Calculated properties

compound; symmetry; functional; result
Hf4AuGeC2; P-6m2, No. 187; r2SCAN meta-GGA; "conventional cell volume (Z = 1) 128.9 Å³; volume per atom 16.11 Å³"
Na2CaBi2O5; P1, No. 1; r2SCAN+rVV10; "volume of the conventional unit cell 146.1 Å³; number of atoms in the cell 10; volume per atom 14.61 Å³"
montroydite (HgO); Pnma; r2SCAN meta-GGA; "unit cell volume 133.9 Å³; number of formula units Z 4"
NbOBr2; C2/m, No. 12; r2SCAN+D4; "unit cell volume 369.8 Å³; number of formula units Z 4; volume per atom 23.11 Å³"
LaScNb2O8; C2, No. 5; MACE-MPA-0+D3(BJ) (machine-learned potential); unit cell volume (Z = 2) 301.2 Å³
Sc2Te2Se; I-4m2, No. 119; DFT-LDA; "unit cell volume 278.1 Å³; number of formula units Z 2"
RuCu; P4/mmm; revPBE; "cell volume 26.70 Å³; number of formula units Z 1"
PbSi7C8; P3m1; MACE-MPA-0 (machine-learned potential); "unit cell volume 184.7 Å³; number of atoms in the cell 16; volume per atom 11.55 Å³"